With r2SCAN, we obtain for Ba2Mg6ZnGa (R-3m, #166) an elastic constant C11 of 57.3 GPa, an elastic constant C12 of 16.1 GPa, an elastic constant C13 of 18.9 GPa, an elastic constant C33 of 54.8 GPa, an elastic constant C44 of 26.3 GPa and an elastic constant C14 of -4.2 GPa.
With r2SCAN, we obtain for Pd3Se4 (Fd-3m, #227) an elastic constant C11 of 114 GPa, an elastic constant C12 of 87.3 GPa and an elastic constant C44 of 18.5 GPa.
With r2SCAN+U+rVV10, we obtain for CrI3 (chromium triiodide) (C2/m, #12) an elastic constant C44 of 5.9 GPa, an elastic constant C55 of 6.1 GPa, an elastic constant C66 of 18.0 GPa, an elastic constant C15 of 0.1 GPa, an elastic constant C25 of -1.1 GPa and an elastic constant C35 of -0.4 GPa.
With r2SCAN+rVV10, we obtain for cubic K3Sb (Fm-3m) an elastic constant C11 of 20.0 GPa, an elastic constant C12 of 14.0 GPa and an elastic constant C44 of 17.4 GPa.
With r2SCAN, we obtain for SrLaGaGe (Amm2, #38) an elastic constant C44 of 26.7 GPa, an elastic constant C55 of 25.4 GPa and an elastic constant C66 of 50.6 GPa.
With r2SCAN, we obtain for MgGa2 (Pbam, #55) an elastic constant C44 of 17.5 GPa, an elastic constant C55 of 3.7 GPa and an elastic constant C66 of 39.2 GPa.
With r2SCAN, we obtain for YMg5Pd2 (Immm) an elastic constant C44 of 17.4 GPa, an elastic constant C55 of 36.1 GPa and an elastic constant C66 of 41.4 GPa.
With r2SCAN, we obtain for WC-type niobium nitride (P-6m2, #187) an elastic constant C11 of 601 GPa, an elastic constant C12 of 217 GPa, an elastic constant C13 of 138 GPa, an elastic constant C33 of 810 GPa and an elastic constant C44 of 226 GPa.
With r2SCAN, we obtain for V2WO8 (Cm, #8) an elastic constant C44 of 37.2 GPa, an elastic constant C55 of 50.4 GPa, an elastic constant C66 of 58.1 GPa, an elastic constant C15 of 7.8 GPa, an elastic constant C25 of -4.0 GPa and an elastic constant C35 of -2.2 GPa.
Calculations on SnV2O7 (Pa-3) with r2SCAN yield an elastic constant C11 of 129 GPa, an elastic constant C12 of 36.6 GPa and an elastic constant C44 of 24.8 GPa.
Calculations on ScNb6Sn6 (P6/mmm, #191) with r2SCAN yield an elastic constant C11 of 241 GPa, an elastic constant C12 of 85.3 GPa, an elastic constant C13 of 56.0 GPa, an elastic constant C33 of 222 GPa and an elastic constant C44 of 71.9 GPa.
With r2SCAN, we obtain for Y4RuIr (C2/c) an elastic constant C11 of 103 GPa, an elastic constant C12 of 42.9 GPa, an elastic constant C13 of 48.3 GPa, an elastic constant C22 of 116 GPa, an elastic constant C23 of 41.6 GPa and an elastic constant C33 of 121 GPa.
Calculations on Ti2FeCoSb2 (R3m, #160) with r2SCAN yield an elastic constant C11 of 217 GPa, an elastic constant C12 of 84.7 GPa, an elastic constant C13 of 83.2 GPa, an elastic constant C33 of 223 GPa, an elastic constant C44 of 78.9 GPa and an elastic constant C14 of 2.1 GPa.
With r2SCAN, we obtain for CoRuTe4 (P21/c, #14) an elastic constant C11 of 191 GPa, an elastic constant C12 of 27.6 GPa, an elastic constant C13 of 27.7 GPa, an elastic constant C22 of 184 GPa, an elastic constant C23 of 41.4 GPa and an elastic constant C33 of 181 GPa.
Calculations on Ca3Cr2Si4O14 (C2/c, #15) with r2SCAN+U yield an elastic constant C46 of 26.3 GPa.
With r2SCAN, we obtain for Ba8Zn2In3 (P2/m) an elastic constant C46 of -3.0 GPa.
Calculations on Zr4AuZn (P4/mmm, #123) with r2SCAN yield an elastic constant C11 of 171 GPa, an elastic constant C12 of 73.9 GPa, an elastic constant C13 of 99.5 GPa, an elastic constant C33 of 135 GPa, an elastic constant C44 of 72.6 GPa and an elastic constant C66 of 39.9 GPa.
Calculations on YWN3 (C2/c) with r2SCAN yield an elastic constant C46 of 2.4 GPa.
With r2SCAN+rVV10, we obtain for GeO (Pmn21) an elastic constant C44 of 22.4 GPa, an elastic constant C55 of 56.1 GPa and an elastic constant C66 of 10.4 GPa.
Calculations on PdCuAg4 (C2/m, #12) with r2SCAN yield an elastic constant C44 of 27.2 GPa, an elastic constant C55 of 31.2 GPa, an elastic constant C66 of 40.1 GPa, an elastic constant C15 of 16.7 GPa, an elastic constant C25 of -16.1 GPa and an elastic constant C35 of 2.4 GPa.
Calculations on MoMnGaN (P-3m1, #164) with r2SCAN yield an elastic constant C11 of 231 GPa, an elastic constant C12 of 131 GPa, an elastic constant C13 of 106 GPa, an elastic constant C33 of 295 GPa, an elastic constant C44 of 83.4 GPa and an elastic constant C14 of -3.5 GPa.
Calculations on Co5IrGa6 (Cmmm, #65) with r2SCAN yield an elastic constant C11 of 323 GPa, an elastic constant C12 of 88.3 GPa, an elastic constant C13 of 150 GPa, an elastic constant C22 of 325 GPa, an elastic constant C23 of 151 GPa and an elastic constant C33 of 280 GPa.
Calculations on Ti4TaRu (C2/m, #12) with r2SCAN yield an elastic constant C44 of 62.9 GPa, an elastic constant C55 of 55.7 GPa, an elastic constant C66 of 73.2 GPa, an elastic constant C15 of 0.7 GPa, an elastic constant C25 of -11.1 GPa and an elastic constant C35 of -3.5 GPa.
With r2SCAN, we obtain for Ca2Pt2Ga3Ge (Cm, #8) an elastic constant C11 of 113 GPa, an elastic constant C12 of 59.4 GPa, an elastic constant C13 of 29.7 GPa, an elastic constant C22 of 177 GPa, an elastic constant C23 of 89.4 GPa and an elastic constant C33 of 108 GPa.
With r2SCAN, we obtain for LaZnAl (C2/m, #12) an elastic constant C44 of 48.9 GPa, an elastic constant C55 of 24.9 GPa, an elastic constant C66 of 51.3 GPa, an elastic constant C15 of 3.9 GPa, an elastic constant C25 of -0.8 GPa and an elastic constant C35 of 13.8 GPa.
With r2SCAN+U, we obtain for ScCrV2O6 (P1) an elastic constant C11 of 343 GPa, an elastic constant C12 of 166 GPa, an elastic constant C13 of 149 GPa, an elastic constant C22 of 331 GPa, an elastic constant C23 of 151 GPa and an elastic constant C33 of 312 GPa.
Calculations on TiGe2O6 (C2/c) with r2SCAN yield an elastic constant C11 of 165 GPa, an elastic constant C12 of 64.8 GPa, an elastic constant C13 of 61.8 GPa, an elastic constant C22 of 156 GPa, an elastic constant C23 of 59.1 GPa and an elastic constant C33 of 169 GPa.
With r2SCAN, we obtain for ScZrPdZn (P4mm, #99) an elastic constant C11 of 146 GPa, an elastic constant C12 of 97.6 GPa, an elastic constant C13 of 90.1 GPa, an elastic constant C33 of 152 GPa, an elastic constant C44 of 45.0 GPa and an elastic constant C66 of 58.8 GPa.
Calculations on NbV3Ru4 (P4/mmm, #123) with r2SCAN yield an elastic constant C11 of 404 GPa, an elastic constant C12 of 170 GPa, an elastic constant C13 of 188 GPa, an elastic constant C33 of 368 GPa, an elastic constant C44 of 91.8 GPa and an elastic constant C66 of 91.6 GPa.
Calculations on ScHf2Fe9 (R-3m, #166) with r2SCAN yield an elastic constant C11 of 266 GPa, an elastic constant C12 of 81.3 GPa, an elastic constant C13 of 95.3 GPa, an elastic constant C33 of 284 GPa, an elastic constant C44 of 74.3 GPa and an elastic constant C14 of 8.8 GPa.
With r2SCAN+U, we obtain for Sr3CoRuO6 (C2/c, #15) an elastic constant C44 of 53.1 GPa, an elastic constant C55 of 73.0 GPa, an elastic constant C66 of 62.1 GPa, an elastic constant C15 of 18.6 GPa, an elastic constant C25 of -11.3 GPa and an elastic constant C35 of -5.3 GPa.
Calculations on La2SnSe5 (Pbam, #55) with r2SCAN+rVV10 yield an elastic constant C44 of 46.6 GPa, an elastic constant C55 of 39.8 GPa and an elastic constant C66 of 25.4 GPa.